monoclinic RhSbSr in P2<sub>1</sub>/c / r2SCAN+rVV10 / theoretical density 6.73 g/cc / energy above the convex hull of competing phases 2 meV per atom / cohesive energy 4.36 eV atom⁻¹ / DOS at E<sub>F</sub> 0.26 per eV per atom
amorphous In<sub>11</sub>Sn<sub>7</sub>Se<sub>52</sub>Te<sub>30</sub> / r2SCAN+rVV10 (remark: a learned potential made the glass) / mass per unit volume 5.31 g/cc
monoclinic GaGe<sub>2</sub>NaSe<sub>6</sub> in Cc / r2SCAN+rVV10 / theoretical density 4.36 g/cc / energy above the convex hull of competing phases -5 meV per atom / cohesive energy 3.45 eV atom⁻¹
cubic beryllium aluminate in Fd-3m / LDA / theoretical density 3.80 g/cc / energy above the convex hull of competing phases 53 meV per atom [expt.: BeAl2O4 (orthorhombic, Pnma): density = 3.76 g/cm³ (theoretical density)]
tetragonal Al<sub>2</sub>HfNi<sub>2</sub>Pd<sub>2</sub>Ti in P-4m2, 1 + 1 superlattice / r²SCAN / theoretical density 8.773 g/cc / mean nearest-neighbour distance 2.634 Å / a-axis lattice constant 4.341 Å / c 6.133 Å / mean bond length at the Hf site for 8-fold coordination 2.702 Å / mean bond length at the Ti site for 8-fold coordination 2.614 Å
tetragonal Nb<sub>2</sub>Te in P4/nmm / r²SCAN / theoretical density 7.80 g/cc / energy above the convex hull of competing phases 6 meV per atom / cohesive energy 5.38 eV atom⁻¹ / DOS at E<sub>F</sub> 0.77 per eV per atom
monoclinic Ag<sub>2</sub>GeHgS<sub>3</sub>Se in Cm / r²SCAN / theoretical density 5.77 g/cc / energy above the convex hull of competing phases 12 meV per atom / cohesive energy 2.95 eV atom⁻¹
rhombohedral GeInTe in R-3m / vdW-DF-cx / theoretical density 5.66 g/cc / energy above the convex hull of competing phases 52 meV per atom / DOS at E<sub>F</sub> 0.03 per eV per atom
amorphous Ti<sub>55</sub>N<sub>25</sub>Si<sub>20</sub> / r²SCAN (remark: a learned potential made the glass) / mass per unit volume 4.48 g/cc
cadmium telluride / r2SCAN+rVV10 / theoretical density 5.75 g/cc / cohesive energy 2.43 eV atom⁻¹ [expt.: density = 5.86 g/cm³ (cubic), cohesive energy = 2.2 eV per atom]
amorphous 71Nb<sub>2</sub>O<sub>5</sub>-29La<sub>2</sub>O<sub>3</sub> (mol%) / r2SCAN+rVV10 (remark: a learned potential made the glass) / mass per unit volume 5.19 g/cc
Dy3CoGaS7 in P63 / r²SCAN / theoretical density 5.72 g/cc